Zr3N4 (Pnma), holes by HSE06 + SOC => peak relaxation-time-normalized power factor at 300 K 3.8 ×10¹⁰ W/(m K² s), peak relaxation-time-normalized power factor at 600 K 12 ×10¹⁰ W/(m K² s), peak relaxation-time-normalized power factor at 900 K 21 ×10¹⁰ W/(m K² s)
NiAs-type platinum monobismuthide(11-20) surface, outermost layer PtBi, subsurface PtBi by r2SCAN meta-GGA => isotropic surface stress f (tensile positive) 0.6 N/m
monoclinic Ba3Pd2Zn4 (C2/m) by r2SCAN meta-GGA => elastic shear modulus 10.9 GPa, elastic modulus (E) 29.9 GPa, Poisson ratio 0.37, mass per unit volume 6.02 g/cm³, bulk modulus under hydrostatic loading 37.7 GPa, A^U 0.34
tetragonal ordered Ga0.125Al0.875P (P-42m), neutral P-site vacancy (next to 3 Al and 1 Ga), 64-atom host supercell, chemical potentials taken from the elemental phases by PET-OMat-S (machine-learned potential) => formation enthalpy 3.6 eV